[DFT-r2SCAN] B20 CoSi [P213], +3% biaxial strain in the (110) plane: calculated density = 6.606 g/cc, average nearest-neighbor distance = 2.299 Å, minimum first-shell coordination distance d_min of Co = 2.287 Å, longest Co bond length in the first coordination shell = 2.787 Å, ε⊥ (normal to the (110) plane) = -2.059 %; vs experiment: unstrained CoSi (cubic, P213): density 6.6 g/cm³
[r²SCAN+rVV10] WOI2 [#12]: calculated density = 7.42 g/cc, energy above the convex hull of competing phases = 82 meV per atom, cohesive energy (E_coh) = 4.38 eV/atom, DOS at the Fermi level = 0.37 per eV per atom
[r²SCAN+rVV10] sodium sulfite [#147]: calculated density = 2.77 g/cc, energy above the convex hull of competing phases = 61 meV per atom, cohesive energy (E_coh) = 4.16 eV/atom; vs experiment: density 2.63 g/cm³ (printed as specific gravity), cohesive energy 2364 kJ/mol (298 K)
[DFT-r2SCAN] Sc3YO6 [#206]: calculated density = 4.21 g/cc, energy above the convex hull of competing phases = 33 meV per atom, cohesive energy (E_coh) = 7.15 eV/atom
[DFT-r2SCAN] Cr3Cu2S5 [#191]: calculated density = 3.31 g/cc, cohesive energy (E_coh) = 3.77 eV/atom, DOS at the Fermi level = 0.166 per eV per atom
[r²SCAN+U] NbCo2La3O9 [#14]: calculated density = 6.65 g/cc, energy above the convex hull of competing phases = -3 meV per atom
[r²SCAN+rVV10] SbS2 [#12]: calculated density = 4.30 g/cc, energy above the convex hull of competing phases = 7 meV per atom, cohesive energy (E_coh) = 3.24 eV/atom
[r²SCAN+rVV10] TiPb5O8 [#66]: calculated density = 8.42 g/cc, energy above the convex hull of competing phases = 27 meV per atom, cohesive energy (E_coh) = 4.77 eV/atom
[DFT-r2SCAN] La2Sc3RuSn2 [P4/mmm]: calculated density = 5.90 g/cc, energy above the convex hull of competing phases = -35 meV per atom, cohesive energy (E_coh) = 4.87 eV/atom, DOS at the Fermi level = 0.43 per eV per atom
[DFT-r2SCAN] Ag3Pd6Sb [#12]: calculated density = 11.22 g/cc, energy above the convex hull of competing phases = 5 meV per atom, cohesive energy (E_coh) = 3.79 eV/atom, DOS at the Fermi level = 0.33 per eV per atom
[DFT-r2SCAN] SnSrSO6 [#149]: calculated density = 4.808 g/cc, average nearest-neighbor distance = 1.821 Å, unit-cell edge length a = 5.021 Å, unit-cell parameter c = 5.289 Å, average Sn-site bond length (6 nearest neighbors) = 2.051 Å
[DFT-r2SCAN] In2Cu2Tl3Li2NaS10 [#5]: calculated density = 4.71 g/cc, energy above the convex hull of competing phases = 29 meV per atom
[DFT-HSE06] V6CrMg2O12 [#9]: calculated density = 4.41 g/cc, energy above the convex hull of competing phases = 36 meV per atom
[DFT-PBEsol] PdCo7 [#44]: calculated density = 9.797 g/cc, average nearest-neighbor distance = 2.433 Å, unit-cell edge length a = 2.514 Å, b = 16.14 Å, unit-cell parameter c = 4.338 Å, average Pd-site bond length (12 nearest neighbors) = 2.529 Å
[r²SCAN+rVV10] amorphous In11Se50Te39 (remark: a learned potential made the glass): mass density (ρ) = 5.300 g/cc, elastic modulus = 19.352 GPa, average number of nearest neighbors per atom = 2.542, mean bond length = 2.655 Å, formation energy relative to the pure elements = -0.081 eV/atom
[DFT-r2SCAN] Ba3O(O2)2 [I4/mmm]: calculated density = 5.64 g/cc, cohesive energy (E_coh) = 4.77 eV/atom
[DFT-r2SCAN] InEr3Se2 [#71]: calculated density = 8.60 g/cc, energy above the convex hull of competing phases = 6 meV per atom, DOS at the Fermi level = 0.19 per eV per atom
[DFT-r2SCAN] titanium monotelluride [#129]: calculated density = 6.20 g/cc, energy above the convex hull of competing phases = 51 meV per atom, cohesive energy (E_coh) = 4.25 eV/atom, DOS at the Fermi level = 0.52 per eV per atom
[DFT-r2SCAN] AlScMgO4 [#11]: calculated density = 3.52 g/cc, cohesive energy (E_coh) = 6.35 eV/atom
[DFT-r2SCAN] B32Fe68 metallic glass (remark: a learned potential made the glass): mass density (ρ) = 7.11 g/cc
[DFT-r2SCAN] Ti3Ge7O20 [#65]: calculated density = 5.55 g/cc, energy above the convex hull of competing phases = 31 meV per atom, cohesive energy (E_coh) = 5.48 eV/atom
[DFT-r2SCAN] Cu3TiSi [#129]: calculated density = 6.91 g/cc, energy above the convex hull of competing phases = 27 meV per atom, cohesive energy (E_coh) = 4.52 eV/atom, DOS at the Fermi level = 0.38 per eV per atom
[DFT-r2SCAN] Ca7GeNb8F48 [#160]: calculated density = 2.76 g/cc, energy above the convex hull of competing phases = 62 meV per atom, cohesive energy (E_coh) = 5.27 eV/atom
[r²SCAN+rVV10] a-Zn0.75Sn0.25O1.25 (remark: a learned potential made the glass): mass density (ρ) = 5.89 g/cc